Calculated properties

According to r²SCAN, CuPuZrS4 (Imma) has a plasma frequency ωp of 0.73 eV, a Fermi velocity vF (rms) of 1.51 ×10⁵ m/s, an interconnect figure of merit ρλ of 200 ×10⁻¹⁶ Ω m², a minimum unscreened plasma frequency of 0.67 eV, a maximum plasma frequency of 0.81 eV and a best-axis ρλ of 176 ×10⁻¹⁶ Ω m².
At the r²SCAN level, Pd2AgZn2 (P4/mbm) shows a plasma frequency ωp of 6.35 eV, a Fermi velocity vF (rms) of 9.50 ×10⁵ m/s, an interconnect figure of merit ρλ of 12.2 ×10⁻¹⁶ Ω m², a minimum unscreened plasma frequency of 6.34 eV, a maximum plasma frequency of 6.36 eV and a best-axis ρλ of 11.3 ×10⁻¹⁶ Ω m².
At the r²SCAN level, CaCo3Ge2 (P6/mmm) shows a plasma frequency ωp of 3.15 eV, a Fermi velocity vF (rms) of 3.65 ×10⁵ m/s, an interconnect figure of merit ρλ of 19.4 ×10⁻¹⁶ Ω m², a minimum unscreened plasma frequency of 2.58 eV, a maximum plasma frequency of 4.05 eV and a best-axis ρλ of 13.2 ×10⁻¹⁶ Ω m².
At the r²SCAN level, AgAu4Bi (F-43m) shows a plasma frequency ωp of 3.59 eV, a Fermi velocity vF (rms) of 5.90 ×10⁵ m/s and an interconnect figure of merit ρλ of 25.0 ×10⁻¹⁶ Ω m².
According to r²SCAN, Zr2Fe3Ni (P63/mmc) has a plasma frequency ωp of 1.50 eV, a Fermi velocity vF (rms) of 1.56 ×10⁵ m/s, an interconnect figure of merit ρλ of 41.8 ×10⁻¹⁶ Ω m², a minimum unscreened plasma frequency of 1.37 eV, a maximum plasma frequency of 1.74 eV and a best-axis ρλ of 34.0 ×10⁻¹⁶ Ω m².
At the r²SCAN level, Cu6GaSn (P-6m2) shows a plasma frequency ωp of 7.77 eV, a Fermi velocity vF (rms) of 10.3 ×10⁵ m/s, an interconnect figure of merit ρλ of 8.59 ×10⁻¹⁶ Ω m², a minimum unscreened plasma frequency of 7.60 eV, a maximum plasma frequency of 8.10 eV and a best-axis ρλ of 8.05 ×10⁻¹⁶ Ω m².
At the r²SCAN level, TiPt3Zn2 (P-3m1) shows a plasma frequency ωp of 4.01 eV, a Fermi velocity vF (rms) of 4.11 ×10⁵ m/s, an interconnect figure of merit ρλ of 13.5 ×10⁻¹⁶ Ω m², a minimum unscreened plasma frequency of 3.66 eV, a maximum plasma frequency of 4.17 eV and a best-axis ρλ of 12.5 ×10⁻¹⁶ Ω m².
According to r²SCAN, Hf4GaC2As (P-6m2) has a plasma frequency ωp of 4.34 eV, a Fermi velocity vF (rms) of 5.49 ×10⁵ m/s, an interconnect figure of merit ρλ of 15.0 ×10⁻¹⁶ Ω m², a minimum unscreened plasma frequency of 2.25 eV, a maximum plasma frequency of 5.07 eV and a best-axis ρλ of 11.0 ×10⁻¹⁶ Ω m².
According to r²SCAN, MgTaTeO6 (P-31c) has a plasma frequency ωp of 0.33 eV, a Fermi velocity vF (rms) of 1.10 ×10⁵ m/s, an interconnect figure of merit ρλ of 585 ×10⁻¹⁶ Ω m², a minimum unscreened plasma frequency of 0.10 eV, a maximum plasma frequency of 0.40 eV and a best-axis ρλ of 405 ×10⁻¹⁶ Ω m².
According to r²SCAN, Hf2MoB6 (P6/mmm) has a plasma frequency ωp of 5.87 eV, a Fermi velocity vF (rms) of 6.64 ×10⁵ m/s, an interconnect figure of merit ρλ of 9.97 ×10⁻¹⁶ Ω m², a minimum unscreened plasma frequency of 5.67 eV, a maximum plasma frequency of 5.96 eV and a best-axis ρλ of 9.86 ×10⁻¹⁶ Ω m².
According to r²SCAN, Ho3CrB7 (Cmcm) has a plasma frequency ωp of 1.99 eV, a Fermi velocity vF (rms) of 3.26 ×10⁵ m/s, an interconnect figure of merit ρλ of 43.5 ×10⁻¹⁶ Ω m², a minimum unscreened plasma frequency of 0.79 eV, a maximum plasma frequency of 3.10 eV and a best-axis ρλ of 19.3 ×10⁻¹⁶ Ω m².
At the r²SCAN level, YPt2Ge2 (C2/m) shows a plasma frequency ωp of 4.83 eV, a Fermi velocity vF (rms) of 6.90 ×10⁵ m/s, an interconnect figure of merit ρλ of 16.1 ×10⁻¹⁶ Ω m², a minimum unscreened plasma frequency of 4.19 eV, a maximum plasma frequency of 5.88 eV and a best-axis ρλ of 11.9 ×10⁻¹⁶ Ω m².